{"compound": "cubic intermetallic ScPdGa₃", "space_group": "Pm-3m, No. 221", "method": "r²SCAN", "incompressibility [GPa]": 110}
{"compound": "W3Co20B6", "space_group": "Fm-3m", "method": "r²SCAN", "magnitude of the spin contribution to the tungsten magnetic moment in the presence of SOC [μB]": 0.20, "net spin moment with SOC [μB per formula unit]": 20.07}
{"compound": "rhombohedral ordered Sc₀.₅Ga₀.₅N", "space_group": "R3m, No. 160", "method": "PBEsol", "wavenumber of the lowest-lying optical phonon at the Brillouin zone centre (negative if imaginary) [cm⁻¹]": 73.45}
{"compound": "hexagonal tungsten rhenium sulfide WRe₂S₆", "space_group": "P-6m2, No. 187", "method": "BEEF-vdW", "average volume per atom [A^3/atom]": 20.4}
{"compound": "orthorhombic intermetallic LaSnBi", "space_group": "Cmcm, No. 63", "method": "r²SCAN+rVV10", "wavelength of the reflectance dip [nm]": 520, "dip reflectivity R_dip [%]": 46}
{"compound": "tetragonal magnesium zinc beryllium oxide MgZn₂BeO₄", "space_group": "I-42m, No. 121", "system": "(101) surface plane, a half layer of Be termination above O, from the bulk band edges", "method": "HSE06", "VBM depth below vacuum [eV]": 7.31}
{"compound": "rhombohedral intermetallic Nb₂Ru₃Sn₂", "space_group": "R3m, No. 160", "system": "neutral Ru self-interstitial, simulation box of 28 atoms", "method": "HSE06", "calculated width of the largest electronic gap close to EF [eV]": 0.431, "calculated E_gap (HOMO-LUMO) [eV]": 0.000}
{"compound": "ZrCuSiP", "space_group": "P4/nmm", "system": "(112) surface, ending in P over Zr", "method": "r²SCAN", "electron work function [eV]": 4.43}